Computed values

cubic YP (100)/rhombohedral KLaTe2 (11-20) interface, lattice match 2 by r²SCAN+rVV10 (remark: this method failed a lab check: work of separation) => work of separation 0.563 J/m²
LaPd4Au7Hg (#44) by r²SCAN => volume 18.6 Å³ per atom